First-principles data

DFT-PBEsol predicts that SnCdS in P3m1 has a unit cell volume of 68.21 Å³ and a number of atoms in the cell of 3.
vdW-DF-cx predicts that sulphotsumoite (Bi3Te2S) has a unit cell volume (Z = 2) of 376.9 Å³.
DFT-PBE predicts that Rh3CaB2 in P6/mmm has a unit cell volume of 79.32 Å³ and a number of formula units Z of 1.
PET-MAD-S 1.6 (machine-learned potential) gives HfSnS4 in Cmmm a volume of the conventional unit cell (Z = 2) of 273.0 Å³.
DFT-r2SCAN predicts that Hf5Ir2Sb in I4/mcm has a unit-cell volume (32 atoms) of 655.4 Å³.
DFT-PBEsol gives AlCuPt2 in I4/mmm a cell volume (Z = 2) of 109.0 Å³ and a volume per atom of 13.62 Å³.
PET-OMAD-S (machine-learned potential) gives rutile TiO2 in P42/mnm a unit cell volume of 61.90 Å³ and a number of atoms in the cell of 6.
DFT-r2SCAN predicts that Sn7GeO16 in Immm has a cell volume V of 563.0 Å³ and a number of atoms in the cell of 48.
SevenNet-l3i5 (machine-learned potential) gives Cu5Co3 in P2/m a unit cell volume (Z = 1) of 91.44 Å³.
MACE-MPA-0 (machine-learned potential) gives PdTa in P4/mmm a cell volume V of 32.63 Å³ and a number of atoms in the cell of 2.
PET-OMat-S (machine-learned potential) gives PtNi3Sc4Se14 in R-3m a conventional cell volume (hexagonal axes) of 1404 Å³ and a number of formula units Z of 3.
MACE-MPA-0 (machine-learned potential) predicts that W2VTa in P4/mmm has a unit cell volume (4 atoms) of 63.97 Å³ and a volume per atom of 15.99 Å³.
DFT-r2SCAN predicts that MgGeSe2 in R-3m has a conventional cell volume (hexagonal axes, Z = 3) of 260.2 Å³ and a volume per atom of 21.68 Å³.
SCAN gives Nb4RuRhAl6 in P-3m1 a volume of the conventional unit cell of 183.1 Å³ and a number of formula units Z of 1.
DFT-PBEsol gives VCuAsO6 in Cc a conventional cell volume of 463.3 Å³ and a number of atoms in the cell of 36.
DFT-r2SCAN predicts that Al3Ga3P4N2 in P3m1 has a cell volume V (12 atoms) of 202.8 Å³.
DFT-r2SCAN gives Al2In3N3As2 in R3m a volume of the unit cell (hexagonal axes) of 539.3 Å³, a number of formula units Z of 3 and a volume per atom of 17.98 Å³.
r2SCAN+rVV10 predicts that NiYBaSe3 in Cmcm has a cell volume V of 605.3 Å³ and a number of atoms in the cell of 24.
r2SCAN+rVV10 predicts that TlZnMoO5H in P31 has a unit cell volume of 420.4 Å³ and a number of atoms in the cell of 27.
PET-OMat-S (machine-learned potential) predicts that Ta2TiRh9 in P-3m1 has a unit-cell volume (12 atoms) of 175.1 Å³ and a volume per atom of 14.59 Å³.
DFT-r2SCAN gives 2H-AlP a volume of the conventional unit cell of 82.39 Å³, a number of formula units Z of 2 and a volume per atom of 20.60 Å³.
DFT-PBEsol gives Cu6ZnSi in P-6m2 a volume of the unit cell (Z = 1) of 92.90 Å³.
DFT-r2SCAN gives Al4Ga2O9 in P-3c1 a unit cell volume of 266.4 Å³ and a number of atoms in the cell of 30.
DFT-r2SCAN gives RaSr2Cd6As6 in P-31m a volume of the conventional unit cell (15 atoms) of 404.8 Å³ and a volume per atom of 26.99 Å³.
r2SCANh gives TcGa31Sb8As24 in R3m a volume of the unit cell (hexagonal axes, Z = 3) of 4614 Å³.
Stillinger-Weber (force field) predicts that Cd4Se3Te in Cm has a unit cell volume of 466.8 Å³ and a number of formula units Z of 2.
MACE-MPA-0 (machine-learned potential) gives Ti3NiSi4 in Pm a unit-cell volume of 112.0 Å³ and a number of atoms in the cell of 8.
DFT-r2SCAN predicts that Ca4SnPbO8 in P2/m has a unit cell volume (14 atoms) of 189.2 Å³ and a volume per atom of 13.52 Å³.
DFT-PBEsol gives PdAg in P3m1 a unit cell volume (Z = 2) of 62.03 Å³.
DFT-r2SCAN predicts that AlBiF6 in R-3 has a cell volume (hexagonal axes) of 328.0 Å³ and a number of atoms in the cell of 24.
SevenNet-l3i5 (machine-learned potential) gives RuLaBa2O6 in R-3 a cell volume (hexagonal axes) of 484.1 Å³ and a number of atoms in the cell of 30.
DFT-r2SCAN predicts that PdCoFe in P4mm has a unit cell volume of 76.38 Å³ and a number of formula units Z of 2.